DFT results

Q: What does r2SCAN give for La2MoO6 (I-42m)?
A: The strong-absorption onset (α = 10 μm⁻¹) is 4.494 eV, the reflectance R at λ = 589 nm is 13.28 %, the index of refraction at 589 nm is 2.147, the k (589 nm) is 0.000, the index of refraction at 193 nm is 2.423 and the k (193 nm) is 1.207.

Task: estimate the MGGAC result for tetragonal Ge3SeTe2 (No. 139).
Answer: strong-absorption onset (α = 10 μm⁻¹) 0.691 eV, reflectance R at λ = 589 nm 71.86 %, index of refraction at 589 nm 4.113, k (589 nm) 5.685, index of refraction at 193 nm 1.306 and k (193 nm) 1.339

Q: What does PBE0 give for CoPS (Pmn21)?
A: The strong-absorption onset (α = 10 μm⁻¹) is 2.724 eV, the reflectance R at λ = 589 nm is 36.02 %, the index of refraction at 589 nm is 4.003, the k (589 nm) is 0.000, the index of refraction at 193 nm is 2.376 and the k (193 nm) is 2.292.

Q: What does TASK give for orthorhombic Sr3PSb (No. 59)?
A: The strong-absorption onset (α = 10 μm⁻¹) is 2.757 eV, the reflectance R at λ = 589 nm is 22.83 %, the index of refraction at 589 nm is 2.828, the k (589 nm) is 0.079, the index of refraction at 193 nm is 1.780 and the k (193 nm) is 1.632.